Simulation summary

According to r2SCAN meta-GGA, α-LaB$_{3}$O$_{6}$ (300 K) has a lattice thermal conductivity of 5.7 W/(m K), an isotopically pure lattice thermal conductivity of 5.8 W/(m K), a lattice thermal conductivity in 100 nm grains of 4.6 W/(m K), a lattice thermal diffusivity of 2.5 mm²/s, an isochoric heat capacity of 2.25 MJ/(m³ K) and a heat capacity weighted anharmonic linewidth percent of frequency of 1.6.

According to HSE06 hybrid DFT, Si hopping between interstitial positions in corundum Al$_{2}$O$_{3}$ in R$\bar{3}$c (+4 charge state) (remark: r2SCAN's barrier changed by +0.51 eV from the smaller supercell to the larger, so it may not be converged in the cell's size) has a migration barrier (in all three dimensions) of 3.21 eV.

According to r2SCAN meta-GGA, Ag2Au6Sb in Cmmm has a volume of 19 Å³ per atom.

At the GGA-PBEsol level, InWCa₂O₆ in Fm3̄m (at 6 GPa) shows a volume of 13 Å³ per atom.

According to r2SCAN meta-GGA, EuPt4Hg in F-43m has an electrons per atom (filled shells, Hg 5d) of 9.9 and a band centre from the Fermi level (filled shells, Hg 5d) of -7.22 eV.

At the r2SCAN meta-GGA level, SnNi$_{2}$Mg$_{2}$ in C2/c shows a width of hyperbolic range of 0.00 eV and a mean interband ε2 from 800 to 2500 nm of 37.

According to r2SCAN meta-GGA, Th$_{2}$N$_{2}$Se in P$\bar{3}$m1 (600 K) has a lattice thermal conductivity within one 100 nm grain (a) of 6.4 W/(m K), a lattice thermal conductivity within one 100 nm grain (b) of 6.4 W/(m K) and a lattice thermal conductivity within one 100 nm grain (c) of 2.6 W/(m K).

According to HSE06 hybrid DFT, Ag$_{2}$AcBS$_{4}$ in I222 has a theoretical least direct gap of 1.53 eV, a theoretical band gap with spin-orbit coupling of 1.54 eV and a theoretical least direct gap with spin-orbit coupling of 1.54 eV.